DFT results

[r2SCAN] Ca2Cu3AgGe4 (space group P-4m2): ΔE_hull = 69 meV per atom, cohesive energy per atom = 3.75 eV/atom, DOS(E_F) = 0.35 per eV per atom, bare Sommerfeld coefficient = 8.3 mJ/(mol K²), volumetric mass density = 6.17 g cm⁻³
[PBEsol+DMFT] Ba₃Nb₂ZrO₉ (space group P-3m1, #164): γ = 14.38 mJ/(mol K²)
[r²SCAN+rVV10] NiIn2Te4 (space group P1): ΔE_hull = 70 meV per atom, cohesive energy per atom = 3.18 eV/atom, DOS(E_F) = 0.04 per eV per atom, bare Sommerfeld coefficient = 0.63 mJ/(mol K²), volumetric mass density = 5.91 g cm⁻³, SOC-corrected formation energy = -0.288 eV/atom
[r2SCAN] HfNi₆Ga (space group P4/mmm, #123): ΔE_hull = 5 meV per atom, cohesive energy per atom = 5.02 eV/atom, DOS(E_F) = 0.55 per eV per atom, bare Sommerfeld coefficient = 10.40 mJ/(mol K²), volumetric mass density = 10.55 g cm⁻³, SOC-corrected formation energy = -0.387 eV/atom
[PBEsol+DMFT] ordered LaNiAs₀.₅Sb₀.₂₅P₀.₂₅ (space group Imm2, #44): γ = 3.354 mJ/(mol K²)
[r2SCAN] Zn₂GaAl₂ (space group C2/m, #12): ΔE_hull = 105 meV per atom, cohesive energy per atom = 2.49 eV/atom, DOS(E_F) = 0.35 per eV per atom, bare Sommerfeld coefficient = 4.20 mJ/(mol K²), volumetric mass density = 5.18 g cm⁻³
[r2SCAN] LaAuOSe (space group Cmme, #67): S_vib(50 K) = 24.8 J/(mol K), S_vib(100 K) = 59.6 J/(mol K), S_vib(200 K) = 111.6 J/(mol K), S_vib(298 K) = 146.8 J/(mol K), S_vib(600 K) = 213.6 J/(mol K), S_vib(1000 K) = 264.0 J/(mol K)
[PBEsol+DMFT] VTaSi (space group P4/nmm, #129), at the lattice parameters of HfTaSi: γ = 14.733 mJ/(mol K²)